Simulation summary

Formula, Symmetry, Method, Remark, Net moment [μB/formula unit]
CdZn3S4, "P-43m, no. 215", r²SCAN, -, 0.00
RbPdCrF6, F-43m, GGA-PBE, -, 4.78
normal spinel Mg2TiO4, -, HSE, -, 0.00
Cs3Fe2Cl8, "C2/m, no. 12", r2SCAN+U+rVV10, -, 9.00
TaNiPd4Au4, Amm2, r²SCAN, -, 0.00
ZnGe2I6, P-3m1, r²SCAN, -, 0.00
NaCdInI3Br, Pnma, r²SCAN, -, 0.00
Ta2MnRu3, "P4/mmm, no. 123", WC, other calculations of this phase find no net moment, 4.36